Calculated properties

| Formula | Space group | Theory | Unit cell volume [Å³] | Number of formula units Z |
|---|---|---|---|---|
| Y2CdZrO6 | P2_1/c | DFT-PBE | 282.8 | 2 |